Task: estimate the PBEsol result for tetragonal BaSr2TiO5 [P4/mmm, No. 123].
Answer: mean surface energy of the equilibrium shape 0.59 J/m², share of the equilibrium shape on its main form of face 56 %, flatness of the equilibrium shape 1.52, elongation of the equilibrium shape 1, sphericity of the equilibrium shape 0.79 and formation energy of a 5 nm particle -2.934 eV per atom

Q: What does r2SCAN give for BaY2O4 [Pnma]?
A: The mean surface energy of the equilibrium shape is 1.08 J/m², the share of the equilibrium shape on its main form of face is 26 %, the flatness of the equilibrium shape is 1.05, the elongation of the equilibrium shape is 1.11, the sphericity of the equilibrium shape is 0.92 and the formation energy of a 5 nm particle is -3.449 eV per atom.